DFT results

Formula & Symmetry & Theory & Result \\
\hline
Zn4SSe2Te & P3m1 & PET-OMat-S (machine-learned potential) & cell volume 193.6 Å³; number of formula units Z 1 \\
Sc$_5$Ge$_2$ & C2/c & r²SCAN+rVV10 & cell volume 604.0 Å³; number of formula units Z 4 \\
Nb$_4$Si$_3$ & C2/c & r2SCAN & cell volume 448.6 Å³; number of atoms in the cell 28 \\
hexagonal diamond Si & P6$_3$/mmc & PBEsol & cell volume 80.21 Å³; number of atoms in the cell 4 \\
TlHfS$_2$Cl & P2$_1$/m & HSE06 & cell volume 272.6 Å³; number of formula units Z 2 \\
B11 TiAg & P4/nmm & PET-OMat-S (machine-learned potential) & cell volume (Z = 2) 69.93 Å³ \\
Sr$_2$ZnTe$_2$F$_2$ & P$\bar{4}$m2 & SevenNet-l3i5 (machine-learned potential) & cell volume (7 atoms) 173.5 Å³ \\
Heusler ScNi2Sn & Fm-3m & MACE-MPA-0 (machine-learned potential) & cell volume (Z = 4) 245.1 Å³; volume per atom 15.32 Å³ \\